formula; symmetry; experiment; theory; remark; result
ErP5O14; C2/c; -; HSE06; 4f levels left out; calculated smallest direct gap 7.56 eV
Ag3Ge5As4P2; #121; -; r2SCAN; -; calculated smallest direct gap 0.74 eV
AgLaSe2; #113; -; HSE06; -; "calculated smallest direct gap 1.91 eV; calculated band gap with SOC 1.91 eV"
BeMgGeO4; #62; -; r2SCANh; -; "calculated smallest direct gap 6.05 eV; calculated band gap with SOC 6.05 eV; theoretical density 4.42 g cm⁻³; signed distance to the hull of all other phases (positive above) 23 meV/atom"
UCsO3F; #11; -; r2SCAN; -; "calculated smallest direct gap 2.42 eV; calculated band gap with SOC 1.91 eV"
defect chalcopyrite Ga2CdS4; -; smallest direct gap = 3.25 eV (thiogallate, 300 K, forbidden transition, optical); AM05; -; calculated smallest direct gap 2.24 eV
C7H4BrNO3; #14; -; r2SCAN+rVV10; -; calculated smallest direct gap 2.59 eV
V16Ti7HfO56; #148; -; HSE06; -; "calculated smallest direct gap 3.55 eV; calculated band gap with SOC 3.55 eV"
K(IF5)2(HF2); I4/mcm; -; HSE06; -; "calculated smallest direct gap 6.44 eV; calculated band gap with SOC 6.24 eV; calculated minimum vertical band gap in the presence of SOC 6.24 eV"
Zn2CdMg2Se5; #44; -; HSE06; -; "calculated smallest direct gap 2.46 eV; calculated band gap with SOC 2.39 eV"
bismoclite (BiOCl); -; smallest direct gap = 3.5 eV (298 K, optical absorption); HSE06; -; calculated smallest direct gap 4.28 eV
CdCuAgSiS4; #82; -; HSE06+D3; -; "calculated smallest direct gap 2.28 eV; calculated band gap with SOC 2.27 eV; theoretical density 4.58 g cm⁻³; signed distance to the hull of all other phases (positive above) 11 meV/atom"
In2TeSe4; #87; -; HSE06; -; "calculated smallest direct gap 2.21 eV; calculated band gap with SOC 2.04 eV; calculated minimum vertical band gap in the presence of SOC 2.17 eV"
MoYbSr2O6; #14; -; r2SCAN+U; -; calculated smallest direct gap 0.24 eV
CaAgTlF6; #102; -; r2SCAN; -; "calculated smallest direct gap 1.40 eV; calculated band gap with SOC 1.19 eV"
Na2HPO4; P21; -; HSE06; -; "calculated smallest direct gap 6.82 eV; calculated band gap with SOC 6.76 eV"